Simulation summary

| Compound | Functional | Remark | Cahill-Watson-Pohl minimum thermal conductivity at T = 300 K [W/m-K] | High-temperature amorphous limit of thermal conductivity (Cahill–Pohl) [W/m-K] | Longitudinal sound velocity [km s⁻¹] | Shear-wave velocity VS [km s⁻¹] |
|---|---|---|---|---|---|---|
| non-crystalline LaSrZrOx (La:Sr:Zr = 40:36:24) | r²SCAN+rVV10 | a learned potential made the glass | 0.74 | 0.80 | 4.64 | 2.35 |
| non-crystalline Hf-Mg-Zr-Si-O-N (cation ratio Hf:Mg:Zr:Si = 62:17:15:6, N/(N+O) = 0.11) | r²SCAN+rVV10 | a learned potential made the glass | 0.94 | 1.0 | 4.86 | 2.61 |
| non-crystalline ZrTiWOx (Zr:Ti:W = 50:33:17) | r²SCAN+rVV10 | a learned potential made the glass | 0.99 | 1.1 | 5.31 | 2.80 |
| amorphous Sn69In22Ga9 oxide | r²SCAN+rVV10 | a learned potential made the glass | 0.97 | 1.1 | 5.30 | 2.73 |
| non-crystalline HfSiAlOx (Hf:Si:Al = 48:35:17) | r²SCAN+rVV10 | a learned potential made the glass | 0.96 | 1.1 | 4.98 | 2.72 |
| non-crystalline In–Sb–Te (11 at.% In, 34 at.% Sb and 55 at.% Te) | r²SCAN+rVV10 | a learned potential made the glass; its conductivities tend to be high | 0.24 | 0.24 | 2.29 | 1.20 |
| non-crystalline Sb–Te (58 at.% Sb and 42 at.% Te) | r²SCAN+rVV10 | a learned potential made the glass; its conductivities tend to be high | 0.25 | 0.26 | 2.32 | 1.27 |
| non-crystalline Sb–S (22 at.% Sb and 78 at.% S) | r²SCAN+rVV10 | a learned potential made the glass; its conductivities tend to be high | 0.31 | 0.32 | 2.50 | 1.33 |
| non-crystalline Sb–Te (12 at.% Sb and 88 at.% Te) | r²SCAN+rVV10 | a learned potential made the glass; its conductivities tend to be high | 0.22 | 0.22 | 2.12 | 1.11 |
| non-crystalline AlSiBaOx (Al:Si:Ba = 58:35:7) | r²SCAN+rVV10 | a learned potential made the glass | 1.1 | 1.3 | 6.27 | 3.50 |
| non-crystalline Si:H (26 at.% H, mass density 1.986 g cm⁻³) | r²SCAN+rVV10 | a learned potential made the glass | 1.0 | 1.2 | 6.65 | 3.86 |
| non-crystalline SiGeAlOx (Si:Ge:Al = 52:34:14) | r²SCAN+rVV10 | a learned potential made the glass | 0.93 | 1.0 | 5.05 | 3.01 |
| non-crystalline SiYAlOx (Si:Y:Al = 50:32:18) | r²SCAN+rVV10 | a learned potential made the glass | 1.1 | 1.2 | 5.89 | 3.28 |
| non-crystalline Ge–Te–Se (24 at.% Ge, 14 at.% Te and 62 at.% Se) | r²SCAN+rVV10 | a learned potential made the glass; its conductivities tend to be high | 0.24 | 0.24 | 2.10 | 1.13 |
| non-crystalline In-Sn-O (cation ratio In:Sn = 85:15) | r²SCAN+rVV10 | a learned potential made the glass | 0.89 | 1.0 | 4.97 | 2.48 |
| non-crystalline Zn-In-Ga-O (cation ratio Zn:In:Ga = 65:30:5) | r²SCAN+rVV10 | a learned potential made the glass | 0.91 | 1.0 | 5.01 | 2.42 |